Within DFT (PBEsol), Ta₂Bi₃N₃O₄ [I4̄m2] is found to have a unit cell volume of 325.8 Å³ and a number of formula units Z of 2.
In5As3Sb2 [R3m] was studied in r2SCAN+D3(BJ)+SOC, where its unit cell volume (hexagonal axes) equals 919.8 Å³ and its number of formula units Z equals 3.
Bi2O2S [I4/mmm] was studied in DFT (PBE), where its unit cell volume equals 185.8 Å³ and its number of atoms in the cell equals 10.
Pt₂₆Sc₅Te₁₀ [P2/m] was studied in r2SCAN meta-GGA, where its unit cell volume (41 atoms) equals 915.1 Å³.
Within r2SCAN meta-GGA, rutile VO2 [P42/mnm] is found to have a unit cell volume of 58.58 Å³, a number of formula units Z of 2 and a volume per atom of 9.763 Å³.
Within r2SCAN meta-GGA, ScBa₂SbO₆ [Fm3̄m] is found to have a unit cell volume of 555.6 Å³, a number of atoms in the cell of 40 and a volume per atom of 13.89 Å³.
NbPaBaO₆ [P6₃22] was studied in r2SCAN meta-GGA, where its unit cell volume equals 309.6 Å³ and its number of formula units Z equals 2.
Within r2SCAN+D3(BJ), NaLiIn2O4 [I-4] is found to have a unit cell volume (16 atoms) of 225.8 Å³ and a volume per atom of 14.11 Å³.
Within SevenNet-l3i5 (machine-learned potential), NbTaBa₂O₆ [P4/mmm] is found to have a unit cell volume (10 atoms) of 142.5 Å³.
Within r2SCAN+U, GdAg2CrO4 [P-3m1] is found to have a unit cell volume (Z = 1) of 116.8 Å³ and a volume per atom of 14.60 Å³.
BiZnMg₁₄ [P6̄m2] was studied in r2SCAN meta-GGA, where its unit cell volume equals 357.3 Å³, its number of formula units Z equals 1 and its volume per atom equals 22.33 Å³.
Within r2SCAN meta-GGA, Cs4Ge9 [I4mm] is found to have a unit cell volume of 961.5 Å³, a number of formula units Z of 2 and a volume per atom of 36.98 Å³.
Within r2SCAN+rVV10, K₂SiSe₃ [P1̄] is found to have a unit cell volume (Z = 2) of 359.8 Å³.
Within EAM (force field), Fe9PtNi2 [P4/mmm] (remark: doubtful: it relaxed to a cell whose proportions differ from the given one's by over 8%) is found to have a unit cell volume of 138.9 Å³, a number of formula units Z of 1 and a volume per atom of 11.57 Å³.
ScHf₂N [P6₃/mmc] was studied in DFT (PBEsol), where its unit cell volume equals 137.3 Å³ and its number of atoms in the cell equals 8.
NbTaSc₂O₈ [Cm] was studied in SevenNet-l3i5+D3(BJ) (machine-learned potential), where its unit cell volume (24 atoms) equals 333.8 Å³.